Crystal; Symmetry; Theory; Result
Sc₃HfTi₂N₆; C2/m, No. 12; r2SCAN; unit cell volume (Z = 2) 257.3 Å³
HgPb₄S₅; R-3m, No. 166; r2SCAN+rVV10; volume of the unit cell (hexagonal axes, Z = 3) 749.6 Å³
Ba2InF8; C2/m; r2SCAN; "cell volume 334.2 Å³; number of formula units Z 2"
NaLaGe; Pnma, No. 62; r2SCAN; cell volume (12 atoms) 326.4 Å³
Sn₃B₃O₇F; Pna2₁, No. 33; r2SCAN; "volume of the unit cell 882.6 Å³; number of atoms in the cell 56"
Ba2Cu2Cd2S5; C2/m; r2SCAN+D4; cell volume (Z = 2) 501.5 Å³
ordered NaBr₀.₅Cl₀.₅; Cmmm, No. 65; PBEsol; volume of the unit cell (16 atoms) 535.7 Å³
Na2LiMoO3F3; R3; r2SCAN; volume of the conventional unit cell (hexagonal axes, 30 atoms) 364.3 Å³
LaNiRhB₂C; I-4m2, No. 119; r2SCAN; volume of the unit cell (12 atoms) 147.5 Å³
Mg₇CdZn₂S₆Se₄; P1, No. 1; PBEsol; unit cell volume (20 atoms) 466.5 Å³
Na2BeI4; I-42m; r2SCAN+rVV10; "cell volume (14 atoms) 588.6 Å³; volume per atom 42.04 Å³"
GeSi₇; P-4m2, No. 115; r2SCAN; "conventional cell volume 163.2 Å³; number of formula units Z 1; volume per atom 20.40 Å³"
Mg₂BiAsO₆; Cmcm, No. 63; PBEsol; "unit cell volume 524.8 Å³; number of atoms in the cell 40"
diindium pentatelluride; Cmc2₁, No. 36; LDA; "unit cell volume 926.1 Å³; number of formula units Z 4"
RbCs₄F₅; C2/m, No. 12; r2SCAN0; "cell volume V 517.5 Å³; number of formula units Z 2"
CuAgInSn; P3m1; MACE-MPA-0 (machine-learned potential); "cell volume V 89.90 Å³; number of atoms in the cell 4"
SrPb₂Te₃; P-3m1, No. 164; PET-OMAD-S (machine-learned potential); "unit-cell volume 207.2 Å³; number of formula units Z 1; volume per atom 34.54 Å³"
Rb₂Hg₃Te₄; Pbcn, No. 60; r2SCAN+rVV10; cell volume V (36 atoms) 1283 Å³
Cs₄KCuO₂S; P4/mmm, No. 123; MACE-MPA-0+D3(BJ) (machine-learned potential); unit cell volume (Z = 1) 300.2 Å³
ZrScFePd; I4/mmm, No. 139; r2SCAN; unit-cell volume (Z = 4) 274.2 Å³
KSiN₅O₂; P2₁/c, No. 14; MACE-MPA-0 (machine-learned potential); "unit cell volume 549.5 Å³; number of formula units Z 4"
ScMnCoSi₂; I-4m2, No. 119; r2SCAN; "volume of the unit cell 142.6 Å³; number of atoms in the cell 10"
CaGaGeH; P3m1, No. 156; PBE; "conventional cell volume 72.24 Å³; number of formula units Z 1"
Nb₃B₂; P4/mbm, No. 127; HISS; "unit cell volume 124.8 Å³; number of formula units Z 2; volume per atom 12.48 Å³"